[r2SCAN meta-GGA] Ti3Al3C5 [P63/mmc]: cell volume per atom = 11 Å^3/atom
[r2SCAN meta-GGA] V3GaN [Cmcm]: average QTAIM atomic volume of V = 10.6 Å³, average QTAIM atomic volume of Ga = 17.8 Å³, average QTAIM atomic volume of N = 9.7 Å³
[r2SCAN meta-GGA] Ta2Ni3Rh3 [Pmmm]: optical absorption per unit volume of a small spherical particle in water between 400 and 700 nm = 6.8 μm²/μm³, optical absorption per unit volume of a small spherical particle in water between 700 and 1350 nm = 2.6 μm²/μm³
[MACE-MPA-0 (machine-learned potential)] Zr5NO2 [C2/c]: formation energy = -1.8 eV per atom